Simulation summary

Q: What does HSE give for As1 Cu1 S1 Si1 [R3m]?
A: The unit-cell volume (hexagonal axes, 12 atoms) is 231.4 Å³.

Q: What does r²SCAN give for Co2 Ga1 Li1 [I4/mmm]?
A: The unit cell volume (8 atoms) is 93.44 Å³.

Q: What does GFN1-xTB (tight binding) give for SiGe4C3 [P-43m]?
A: The unit-cell volume is 121.8 Å³ and the number of atoms in the cell is 8.

Q: What does r2SCAN+rVV10 give for Rb₂S₃ (rubidium trisulfide) [Cmc2₁]?
A: The unit cell volume (Z = 4) is 589.2 Å³.

Task: estimate the GGA-PBEsol result for Cr3 N1 Na1 [P4̄m2].
Answer: unit cell volume 63.16 Å³, number of formula units Z 1 and volume per atom 12.63 Å³

Q: What does PET-OMAD-S (machine-learned potential) give for Pb3 Y1 [Pm3̄m]?
A: The unit cell volume (Z = 1) is 111.2 Å³.

Q: What does r²SCAN give for Ir5 Rh3 S2 Sb8 Se6 [R3]?
A: The unit cell volume (hexagonal axes) is 1424 Å³ and the number of formula units Z is 3.

Task: estimate the GGA-PBEsol result for C1 Ge2 Sn3 [P4̄m2].
Answer: conventional cell volume 285.1 Å³, number of atoms in the cell 12 and volume per atom 23.76 Å³

Task: estimate the GGA-PBEsol result for Ba1 La1 Li10 [Pmmm].
Answer: cell volume 312.1 Å³ and number of formula units Z 1

Q: What does r²SCAN give for GaAsO₄ (gallium arsenate) [Cmmm]?
A: The volume of the conventional unit cell is 114.5 Å³ and the number of formula units Z is 2.

Q: What does rev-vdW-DF2 give for Ge2 O6 Sn3 Zn1 [P4mm]?
A: The cell volume V (12 atoms) is 198.4 Å³.

Q: What does r²SCAN give for Ca4 O20 Tc5 [C2/c]?
A: The volume of the unit cell (Z = 4) is 1575 Å³ and the volume per atom is 13.58 Å³.

Q: What does PBE+D3(BJ) give for S1 Se3 W2 [P3m1]?
A: The unit cell volume (6 atoms) is 115.3 Å³.

Task: estimate the r²SCAN result for Ag1 Hg1 In1 S3 [Cm].
Answer: unit-cell volume 301.5 Å³ and number of atoms in the cell 12

Task: estimate the r2SCAN+D4 result for LiAgZn2Si2O6(OH)2 [P1].
Answer: conventional cell volume (Z = 1) 172.5 Å³ and volume per atom 10.78 Å³

Q: What does GGA-PBEsol give for Ag1 Cu1 [Pm3̄m]?
A: The volume of the unit cell is 28.07 Å³, the number of formula units Z is 1 and the volume per atom is 14.03 Å³.